Formula & Symmetry & Method & Remark & Result \\
\hline
CaMg7O8 & P3m1 & PBEsol & - & volume of the unit cell 198.8 Å³; number of formula units Z 1 \\
Cu2Ga2Te3S & C2, monoclinic & r²SCAN & - & cell volume 398.5 Å³; number of formula units Z 2 \\
Li2SnAs2 & I-42d, tetragonal & r²SCAN & - & conventional cell volume 461.6 Å³; number of formula units Z 4 \\
MgSr & Pm-3m, cubic & PBEsol & - & unit-cell volume 70.43 Å³; number of formula units Z 1; volume per atom 35.21 Å³ \\
SrYAgSe3 & Cmcm, orthorhombic & PET-OMAD-S (machine-learned potential) & - & volume of the conventional unit cell 590.2 Å³; number of atoms in the cell 24 \\
MoRh3Co2 & P-6m2, hexagonal & PET-OMat-S (machine-learned potential) & - & unit cell volume 80.85 Å³; number of formula units Z 1 \\
NaEuO2 & I4_1/amd, tetragonal & r²SCAN & - & unit cell volume (Z = 4) 230.9 Å³ \\
RuNbCN & R3m, rhombohedral & r²SCAN & - & unit cell volume (hexagonal axes) 128.8 Å³; number of formula units Z 3; volume per atom 10.74 Å³ \\
Ti3NbCu2Al6 & R3m, rhombohedral & HSE06 & - & unit cell volume (hexagonal axes, Z = 3) 542.4 Å³ \\
LuPt2 & Imma & r²SCAN & - & unit-cell volume (12 atoms) 230.5 Å³; volume per atom 19.21 Å³ \\
MgCdZn2O4 & P1, triclinic & PBE & doubtful: it relaxed to a cell whose proportions differ from the given one's by over 8% & unit-cell volume 335.8 Å³; number of formula units Z 3 \\
GeIrI & Pca2_1, orthorhombic & PBE & - & cell volume V 258.8 Å³; number of atoms in the cell 12; volume per atom 21.57 Å³ \\
Rb4CuNiF8 & I4/mcm & PBE+U & - & conventional cell volume (Z = 4) 980.0 Å³ \\
Cs2PbSnBr6 & Fm-3m, cubic & MACE-MPA-0+D3(BJ) (machine-learned potential) & - & unit-cell volume (Z = 4) 1627 Å³ \\
Al4N3Sb & P-4m2, tetragonal & BEEF-vdW & - & cell volume V 117.7 Å³; number of formula units Z 1 \\
NbW2RuC4 & Cmm2, orthorhombic & PBEsol & - & unit-cell volume (16 atoms) 164.7 Å³ \\
Mg3Al2O6 & R3m, rhombohedral & r²SCAN & - & unit cell volume (hexagonal axes, 33 atoms) 344.1 Å³ \\
C10H7F2N3O & P-1, triclinic & HSE06+D3 & - & cell volume (Z = 2) 467.6 Å³; volume per atom 10.17 Å³ \\
Ca3SiO & Imma & PBEsol & - & volume of the unit cell (20 atoms) 404.7 Å³ \\
ZnCdO2 & P4/mmm, tetragonal & PBE & - & volume of the conventional unit cell 48.59 Å³; number of formula units Z 1 \\
bismoclite (BiOCl) & - & rVV10 & - & volume of the conventional unit cell (6 atoms) 115.9 Å³; volume per atom 19.32 Å³ \\
V2Co2Pd & P4/mbm, tetragonal & r²SCAN & - & volume of the conventional unit cell (Z = 2) 122.7 Å³; volume per atom 12.27 Å³ \\
TaRuRhNi & Pmmm, orthorhombic & PBEsol & - & unit-cell volume 54.08 Å³; number of atoms in the cell 4 \\
inverse spinel Mg2SnO4 & Imma & r²SCAN & - & unit cell volume 323.1 Å³; number of formula units Z 4 \\